DFT results

wüstite (FeO); RPBE; cell volume V 81.12 Å³; number of atoms in the cell 8
tetragonal ZrPtS₄ [I4₁md, tetragonal]; r2SCAN; cell volume V (24 atoms) 498.5 Å³